Calculated properties

Ag5S3 [#2] by r2SCAN+rVV10 → total spin moment per formula unit 0.00 μB
FeRh2Zn [P4/mmm] by r2SCAN → magnetic moment per formula unit 4.6 μB
Fe3RuTa4 [#123] by HSE06 → net moment per formula unit 4.34 μB
PuBa6O8 [#225] by r2SCAN → magnetic moment 0.00 μB per formula unit
IrUSi3 [#107] by PBEsol+SOC (remark: doubtful; other calculations of this phase find no net moment) → total spin moment per formula unit 1.56 μB
WVS3Se [#156] by r2SCAN+D3(BJ) (remark: another spin order may be lower) → net magnetisation per formula unit 0.95 Bohr magnetons
Rh3Pt2Co2 [#160] by GAM (remark: another spin order may be lower) → net magnetisation per formula unit 6.60 Bohr magnetons
Ni2Pd2Pt4Fe2CoMn [#6] by LDA (remark: another spin order may be lower) → total magnetic moment 13.13 μB/formula unit
PdMn [#187] by PBEsol (remark: not the ground state) → total spin moment per formula unit 4.16 μB
VMnCuO4 [#74] by r2SCAN → net magnetisation per formula unit 0.00 Bohr magnetons
Cr2SrC2 [#139] by PBEsol → total spin moment 0.00 μB per formula unit
Cu4Al4(SO4)7(SeO4) [Cm] by r2SCANh → magnetic moment 0.00 μB/formula unit
Y4CON2 [R-3m] by r2SCAN → net moment 0.00 μB/formula unit
CoNi2Se4 [#12] by r2SCAN → magnetic moment per formula unit 0.00 μB
PtCo2Ni [#156] by r2SCAN (remark: another spin order may be lower) → magnetic moment 4.66 μB per formula unit
ZnCuRh2Cs2As2S2 [#115] by r2SCAN → total spin moment 0.00 μB/formula unit
CuPt3Co2 [#123] by HSE06 → magnetic moment 5.44 μB per formula unit
GaIrFe6 [#166] by HSE12 → net magnetisation per formula unit 19.18 Bohr magnetons
NdClF2 [R-3m] by rev-vdW-DF2 (remark: 4f moments left out) → total magnetic moment 0.00 μB per formula unit
Ta2CrCN2 [#139] by v2-sregTM (remark: another spin order may be lower) → magnetic moment per formula unit 1.63 μB
InCo4Sc5 [#123] by r2SCAN (remark: doubtful) → net magnetic moment 1.56 μB per formula unit
K4Tl4Al6Si6O24ClF [P23] by r2SCAN → net magnetisation per formula unit 0.00 Bohr magnetons
Ga2Ni3Mn [#164] by r2SCAN → total spin moment 0.00 μB/formula unit
MnW [#221] by PBE → magnetic moment 0.00 μB per formula unit